A (111)-oriented surface of Co2AlB2 (Cmmm, No. 65) was studied in BEEF-vdW, on RPBE's structures, where its O adsorption energy (BEEF-vdW) equals -1.12 eV.